formula; space group; functional; result; measured
η-AuSn4; Ccce; PBEsol + spin-orbit coupling; "electron phonon coupling lambda 0.69; three lowest branches share of lambda 25 %; superconducting temperature 1.9 K; superconducting temperature anisotropic 1.9 K; superconducting temperature by McMillan's formula 2.1 K; superconducting temperature by Allen and Dynes formula 2.2 K"; AuSn4 (orthorhombic, Aea2): superconducting temperature 2.38 K
Ca₂Pt₄P₃; I4̄m2; PBEsol + spin-orbit coupling; "electron phonon coupling lambda 4.24; three lowest branches share of lambda 86 %; superconducting temperature 12 K; superconducting temperature anisotropic 13 K; superconducting temperature by McMillan's formula 7.1 K; superconducting temperature by Allen and Dynes formula 12 K"; -
SrMg2Pd; Cmcm; r2SCAN meta-GGA; "electron phonon coupling lambda 0.32; three lowest branches share of lambda 25 %; superconducting temperature 0.00 K; superconducting temperature anisotropic 0.00 K; Sommerfeld coefficient with phonon enhancement 7.3 mJ/(K² mol of formula units); states of both spins at Fermi level 0.59 per eV per atom"; -
La₉In₃N₂; P3̄m1; DFT (PBEsol); "electron phonon coupling lambda (carriers by spin, minority) 0.45; transport electron phonon coupling (carriers by spin, minority) 0.43"; -